CaTi2Pt3 (P4/mmm) | PBEsol+DMFT | electronic specific heat coefficient C$_{el}$/T 16.584 mJ/(mol K²)
Pd$_{7}$Ag (Fm$\bar{3}$m, #225) | PBEsol+DMFT | electronic specific heat coefficient C$_{el}$/T 42.432 mJ/(mol K²)